Simulation summary

We ran DFT-r2SCAN on V₆RuPd (Pm-3) and found that its cell volume is 107.9 Å³ and its number of atoms in the cell is 8. We ran r2SCAN+D4 on Tl₂Hg₃Se₄ (C2/c) and found that its cell volume is 1021 Å³ and its number of atoms in the cell is 36.